Computed values

Task: estimate the r2SCAN+rVV10 result for Pt(111) on Sr2TiO4(001) (K2NiF4 structure) (remark: this method failed a lab check: a work of adhesion's change between two substrates).
Answer: wetting angle 115 °

Task: estimate the r2SCAN result for YGa₂Ge (P4/mmm, no. 123).
Answer: volume 19.4 Å³ per atom

Q: What does rev-vdW-DF2 give for ordered GaTe₀.₂₅Se₀.₇₅ (Cm, no. 8) (uniaxial [010] strain of +1.6%)?
A: The calculated band gap is 0.37 eV.

Q: What does r2SCAN give for UPt₄Au (F4̄3m, no. 216)?
A: The energy above the hull (EAH) is 0.0 meV/atom, the E_coh per atom is 5.95 eV/atom, the D_calc is 18.83 g/cm^3 and the heat of formation with spin-orbit effects included is -0.663 eV/atom.

Task: estimate the r2SCAN+rVV10 result for AgGaSnSe₄ (I4̄, no. 82) (for T = 300 K).
Answer: κ_ph 2.1 W/(m·K), phonon thermal conductivity of the isotopically pure crystal 2.1 W/(m·K), lattice thermal conductivity κ_L for 100 nm grains 1.2 W/(m·K), phononic thermal diffusivity 1.4 mm²/s, isochoric volumetric heat capacity 1.48 MJ/(m³ K) and anharmonic phonon line width in % of frequency (heat-capacity-weighted average) 2.0

Q: What does derived from the RPA on formation and cohesion (on r2SCAN's orbitals) give for Sr₂LaTaO₆ (Pc, no. 7)?
A: The RPA formation energy per O atom is -5.58 eV.

Task: estimate the r2SCAN+rVV10 result for the Co₂FeAl(111)/WSi₂(110) interface.
Answer: ideal work of separation (W_sep) 4.51 J/m², closest atomic contact across the interface 2.19 Å and work function difference (film minus the substrate) -0.345 eV

Q: What does r2SCAN give for Fe₃Te₄ (R3̄, no. 148)?
A: The D_calc is 6.88 g/cm^3, the energy relative to competing phases is 74 meV/atom, the E_coh per atom is 3.33 eV/atom and the total DOS at the Fermi energy is 0.41 per eV per atom.

Task: estimate the r2SCAN+SOC result for Sn5TeS4 (C2/m) (remark: The undoped crystal's own electrons and holes change the coefficient by 10 μV/K or more up to 10¹⁹ per cm³ at 300 K, up to 10¹⁹ at 600 K and up to 10²⁰ at 900 K, and the second set's often at heavier doping and lower temperature too. Those values hang on the gap, and on giving electrons and holes the same relaxation time. r2SCAN can close a real gap. HSE06 gives these bands no gap).
Answer: intrinsic Seebeck coefficient at 300 K -27 μV/K and intrinsic Seebeck coefficient at 600 K -4 μV/K

Q: What does r2SCAN+U give for GdFeTeO₆ (P3̄1c, no. 163)?
A: The electron mass m* in the basal (ab) plane is 11 m₀.

Q: What does r2SCAN+rVV10 give for a neutral Cl vacancy (site 2 of 3) in TlMo2O2Cl7 (Pmmn) (24-atom cell)?
A: The total spin magnetic moment of the cell is 3 μ_B and the highest spin moment of any atom is 0.825 μ_B.

Task: estimate the r2SCAN result for MgV₄GaC₂ (P6̄m2, no. 187).
Answer: volume 12.5 Å³ per atom

Q: What does r2SCAN shifted to the HSE06 gap give for Ta2Ir2InSb (I-42d)?
A: The calculated E_onset − E_g is 0.42 eV, the direct absorption edge (α = 10 μm⁻¹) is 2.34 eV, the α at 589 nm (direct transitions only) is 2.8 per μm and the ideal solar conversion efficiency of a 0.5 micron thick PV cell without phonon-assisted absorption is 21.5 %.

Task: estimate the r2SCAN result for CoNiGe (P6₃/mmc, no. 194).
Answer: compression modulus 181 GPa

Q: What does r2SCAN give for 40.8B₂O₃–40TiO₂–19.2Al₂O₃ glass (mol%) (remark: a learned potential made the glass)?
A: The DC dielectric constant is 7.771.

Task: estimate the PBEsol result for ScGaAl2N4 (P-42m).
Answer: D_calc 4.017 g/cm^3, nearest-neighbor distance averaged over all atoms 1.938 Å, unit-cell edge length a 4.511 Å, length of lattice vector c 4.563 Å and average distance from the Sc site to its 4 nearest neighbors 2.052 Å

Task: estimate the HSE06+SOC result for n-type carriers in Ba₂HfO₄ (I4/mmm, no. 139).
Answer: 300 K Seebeck coefficient when doped to 1e+18 carriers per cubic centimeter -415 μV/K, 300 K Seebeck coefficient when doped to 1e+19 carriers per cubic centimeter -224 μV/K, 300 K Seebeck coefficient when doped to 1e+20 carriers per cubic centimeter -79 μV/K and 300 K Seebeck coefficient when doped to 1e+21 carriers per cubic centimeter -44 μV/K

Task: estimate the r2SCAN+SOC result for n-type carriers in BaSnV₂O₈ (C2/m, no. 12).
Answer: 900 K Seebeck coefficient when doped to 1e+18 carriers per cubic centimeter -792 μV/K, 900 K Seebeck coefficient when doped to 1e+19 carriers per cubic centimeter -593 μV/K, 900 K Seebeck coefficient when doped to 1e+20 carriers per cubic centimeter -395 μV/K and 900 K Seebeck coefficient when doped to 1e+21 carriers per cubic centimeter -192 μV/K

Q: What does r2SCAN give for Y₃Co (Pnma, no. 62)?
A: The free-carrier plasma frequency is 1.16 eV, the root mean square (RMS) electron velocity on the Fermi surface is 1.21 ×10⁵ m/s, the ρλ is 49.4 ×10⁻¹⁶ Ω m², the smallest intraband plasma frequency is 1.01 eV, the maximum plasma frequency is 1.24 eV and the ρλ along the most favorable axis is 44.1 ×10⁻¹⁶ Ω m².

Q: What does PBEsol give for SrCaY₂Au₄Zn₄ (C2/m, no. 12) ((001)-plane biaxial strain: +2.4%, cell clamped out of plane)?
A: The strain-induced change in total energy is 11.06 meV/atom and the mean biaxial stress (tension positive) is 3.257 GPa.

Task: estimate the r2SCAN+SOC result for CsAcGeO4 (P21/m).
Answer: r2SCAN-calculated gap including spin-orbit effects 4.35 eV

Q: What does HSE06 give for the Ga₅NPAs₃(010) surface (Cm, no. 8) (film thickness 5.7 Å)?
A: The calculated lowest direct bandgap is 1.471 eV.

Task: estimate the r2SCAN result for the Ti₂Ru₃As₂(101̄1) surface (R3m, no. 160) (outermost layer As, subsurface Ru, Ti, Ru, As and Ru, from the bulk band edges).
Answer: VBM depth below vacuum 4.29 eV

Q: What does PET-OMAD-S (machine-learned potential) give for CdZn3S4 (R3m) (at 3 GPa)?
A: The lowest optical-branch frequency at the BZ center (negative for an imaginary mode) is 38.38 cm⁻¹.